Computed values

According to r2SCAN, PaEu3O6 (R-3) has an energy above hull of 0.0 meV/atom, a cohesive energy of 6.54 eV/atom, a states at Fermi level of 1.15 per eV per atom, an unenhanced Sommerfeld coefficient of 27.0 mJ/(mol K²), a density of 7.64 g/cm³ and a formation energy with spin-orbit coupling of -3.565 eV/atom.